We ran DFT-PBEsol on La2ZnPbSi2 [Imm2] and found that its unit cell volume is 285.2 Å³ and its number of formula units Z is 2.

When KHf2N3 [P63/mmc] is calculated with DFT-r2SCAN, the unit cell volume (Z = 2) is 166.2 Å³.

When jeppeite (potassium hexatitanate) is calculated with HSEsol, the volume of the conventional unit cell (Z = 2) is 517.9 Å³ and the volume per atom is 12.33 Å³.

When boron fluoride oxide [No. 31] is calculated with r2SCAN+D4, the conventional cell volume (Z = 2) is 52.38 Å³.

We ran r2SCAN+rVV10 on Cu3Au-type Pt$_3$Sc and found that its unit cell volume (4 atoms) is 62.68 Å³.

When Se4TeO [C2] is calculated with DFT (LDA), the cell volume (Z = 4) is 565.4 Å³ and the volume per atom is 23.56 Å³.

When InSCl [No. 11] is calculated with DFT-r2SCAN, the volume of the unit cell (Z = 2) is 156.7 Å³ and the volume per atom is 26.12 Å³.

When FeSn4 [P4/mmm] is calculated with DFT-r2SCAN, the unit cell volume is 120.9 Å³ and the number of formula units Z is 1.

We ran MACE-MPA-0 (machine-learned potential) on the Ti-Fe-Au compound Ti$_4$FeAu$_3$ [No. 123] and found that its cell volume (8 atoms) is 129.2 Å³.

When NiAg2Cu4 [R3m] is calculated with MACE-MPA-0 (machine-learned potential), the unit cell volume (hexagonal axes, 21 atoms) is 289.2 Å³.

When molybdenum tungsten selenide (MoWSe$_6$) [No. 12] is calculated with r2SCAN+rVV10+SOC, the cell volume V is 700.7 Å³, the number of formula units Z is 4 and the volume per atom is 21.90 Å³.

We ran rev-vdW-DF2 on gadolinium indium chloride (GdInCl$_6$) [No. 15] and found that its cell volume V is 912.4 Å³ and its number of formula units Z is 4.

When Ca3In [Fm-3m] is calculated with DFT-PBEsol, the volume of the unit cell (16 atoms) is 498.5 Å³ and the volume per atom is 31.15 Å³.

We ran r2SCAN+rVV10 on NdTcB2O8 [P1] and found that its unit cell volume (Z = 1) is 179.9 Å³.

When calcium nickel ruthenium silicide (CaNiRuSi$_2$) [No. 119] is calculated with DFT-r2SCAN, the unit cell volume is 159.0 Å³, the number of formula units Z is 2 and the volume per atom is 15.90 Å³.

When Ca2TiSnO6 [Pmm2] is calculated with DFT-PBE, the volume of the unit cell is 129.9 Å³ and the number of formula units Z is 1.

We ran PET-OMat-S (machine-learned potential) on MoK$_2$Cl$_4$Br$_2$ [No. 139] and found that its unit cell volume is 542.1 Å³, its number of formula units Z is 2 and its volume per atom is 30.12 Å³.

When In$_3$Y$_3$Sb$_2$O$_{14}$ [No. 12] is calculated with DFT-r2SCAN, the unit cell volume is 560.1 Å³, the number of atoms in the cell is 44 and the volume per atom is 12.73 Å³.

We ran CHGNet 0.3.0 (machine-learned potential) on B2 TaRu [Pm-3m] and found that its volume of the unit cell (Z = 1) is 32.11 Å³.

When indium arsenide (In$_8$As) [No. 139] is calculated with DFT-r2SCAN, the unit cell volume (18 atoms) is 465.3 Å³ and the volume per atom is 25.85 Å³.

When the Ti-V-Bi compound Ti$_2$VBi [No. 123] is calculated with MS-B86bl, the unit cell volume (Z = 1) is 71.20 Å³.

When zinc manganese oxide (ZnMnO$_3$) [No. 140] is calculated with PET-OMat-S (machine-learned potential), the volume of the conventional unit cell (20 atoms) is 200.2 Å³.

We ran DFT-r2SCAN on the Ta-Ir compound Ta$_3$Ir [No. 223] and found that its unit cell volume (8 atoms) is 135.8 Å³.

We ran DFT-r2SCAN on LaTa3WO12 [Pm] and found that its volume of the unit cell is 238.9 Å³ and its number of formula units Z is 1.

We ran MACE-MPA-0 (machine-learned potential) on Nb2HfCN2 [I4/mmm] and found that its unit cell volume (12 atoms) is 137.1 Å³.

When the Sc-Ag-Au-In compound Sc$_6$AgAuIn$_4$ [No. 139] is calculated with PET-MAD-S 1.6 (machine-learned potential), the volume of the conventional unit cell (Z = 2) is 515.2 Å³.

When lead tin sulfide (PbSn$_3$S$_4$) [No. 65] is calculated with DFT-PBEsol, the unit cell volume is 386.2 Å³ and the number of atoms in the cell is 16.

We ran DFT-PBE on Co2CrFe3O8 [R-3m] and found that its cell volume (hexagonal axes) is 435.3 Å³ and its number of formula units Z is 3.

When Ag16SiGe [C2/m] is calculated with PET-OMat-S (machine-learned potential), the unit cell volume (36 atoms) is 635.3 Å³ and the volume per atom is 17.65 Å³.

We ran GAM on the Li-Rh-In compound LiRhIn$_2$ [No. 225] and found that its unit cell volume is 285.3 Å³ and its number of atoms in the cell is 16.

When CuPt-ordered GaAs$_{0.5}$Sb$_{0.5}$ [No. 160] is calculated with DFT-PBEsol, the conventional cell volume (hexagonal axes) is 307.4 Å³, the number of atoms in the cell is 12 and the volume per atom is 25.62 Å³.

We ran SevenNet-0 (machine-learned potential) on K2CdPbO4 [I-42m] and found that its volume of the unit cell (16 atoms) is 329.7 Å³.